tetragonal Ho$_{2}$MgSn$_{2}$ (P4/mbm, #127) | r2SCAN+rVV10 | width of the hyperbolic range of photon energy: 0.00 eV | chroma C*: 3 | lightness L*: 76 | redness a*: 0.00 | yellowness b*: 3 | least plasma energy over polarisations: 2.59 eV
LuYGa6 (P63/mmc) | r²SCAN | width of the hyperbolic range of photon energy: 0.00 eV | chroma C*: 2 | lightness L*: 88.2 | redness a*: -1 | yellowness b*: 2 | least plasma energy over polarisations: 4.85 eV